{"compound": "alpha-TiNI", "space_group": "Pmmn", "system": "interstitial H (H_i)", "method": "r²SCAN+rVV10 with HSE06 band edges", "charge-state transition level (0/+) referenced to the VBM [eV]": 0.54, "charge-state transition level (0/+) under the CBM [eV]": 0.01}
{"compound": "half-Heusler DyPtSb", "method": "r²SCAN shifted to the HSE06 gap", "direct-transition absorption coefficient α(589 nm) [per μm]": 24, "ideal solar cell efficiency for a 0.5 μm thick absorber with direct absorption only [%]": 24.1}
{"compound": "Pt11Al5", "space_group": "P2/m", "system": "neutral Pt vacancy (V_Pt) (site 5 of 7), supercell size: 32 atoms", "method": "DFT (r2SCAN)", "density of states within about 0.4 eV of the Fermi energy [states/eV per atom]": 0.356}
{"compound": "Li3AsO4", "space_group": "Pmn21", "method": "DFT (r2SCAN)", "depth of the hole polaron level [eV]": 2.32, "E_ST (hole) [eV]": 0.871}
{"compound": "Na2ZnGe", "space_group": "Cmcm", "method": "DFT (r2SCAN)", "avg. Bader charge (Na) [e]": 0.79, "avg. Bader charge (Zn) [e]": -0.21, "avg. Bader charge (Ge) [e]": -1.37}
{"compound": "SrSn(PO4)2", "space_group": "C2/c", "experiment": "SrSn(PO4)2 (phase not stated): optical gap 3.76 eV (UV absorption edge, UV-Vis absorption)", "method": "GW (G₀W₀@r²SCAN)", "calculated E_g^dir [eV]": 7.47, "renormalisation factor Z at the valence-band maximum": 0.80, "Z_CBM": 0.85, "calculated SOC-corrected band gap [eV]": 7.27, "calculated smallest direct gap including spin–orbit coupling (SOC) [eV]": 7.47}
{"compound": "Sr2SnTeSe5", "space_group": "Cmc21", "method": "r²SCAN+rVV10", "enthalpy of formation [eV atom⁻¹]": -1.1}
{"compound": "Ga5Al2P3Sb4", "space_group": "R3m", "system": "pressurized to 6 GPa", "method": "DFT-PBEsol", "lowest Γ-point phonon frequency excluding acoustic modes (imaginary reported as negative) [cm-1]": 25.74}
{"compound": "Ba2Ir2In", "space_group": "Immm", "method": "DFT (r2SCAN)", "N(E_F) with SOC [per eV per atom]": 0.59}
{"compound": "LiN3", "space_group": "R-3m", "method": "RS-DDH", "calculated widest band gap in the vicinity of the Fermi level [eV]": 6.455, "calculated HOMO-LUMO gap [eV]": 6.455}
{"compound": "Mg2Hf2Pt3", "space_group": "R-3m", "method": "DFT (r2SCAN)", "Hf 5d projected DOS at the Fermi level (states/eV per Hf atom)": 0.51, "Pt 5d projected DOS at the Fermi level (states/eV per Pt atom)": 0.12}
{"compound": "BaMnCl4", "space_group": "I41/amd", "method": "r²SCAN+U+rVV10", "enthalpy of formation [eV atom⁻¹]": -2.2}
{"compound": "Zr5Si2.25Ga0.75", "space_group": "P63/mcm", "system": "random alloy", "method": "DFT (r2SCAN)", "ΔH_mix [meV/atom]": -5.5, "regular-solution coefficient of the mixing energy [eV per shared site]": -0.078, "net spin moment m_s [Bohr magnetons per atom]": 0.00, "density ρ [g/cm3]": 6.07, "deviation from Vegard's law, (V − V_Vegard)/V_Vegard [%]": -0.1}
{"compound": "V2TeSe3", "space_group": "P-6m2", "method": "r²SCAN+rVV10", "spin polarisation of the current [%]": 89}
{"compound": "Ca3PSb", "space_group": "Pmmn", "system": "same cell size and shape as Sr3PSb", "method": "DFT (r2SCAN)", "onset energy of strong light absorption (abs. coeff. 10/μm) [eV]": 1.862, "spectral reflectance at 589 nm [%]": 35.67, "index of refraction at 589 nm": 3.779, "k (589 nm)": 0.812, "index of refraction at 193 nm": 0.957, "k (193 nm)": 1.734}
{"compound": "a-Al2O3-SrO-SiO2 (molar ratio 25.8:40.3:34)", "method": "r²SCAN+rVV10", "remark": "a learned potential made the glass", "density ρ [g/cm3]": 3.333, "Young modulus [GPa]": 79.3, "average coordination number of the cations": 5.01, "mean bond distance [Å]": 2.108, "formation energy per atom (E_form) [eV atom⁻¹]": -3.22}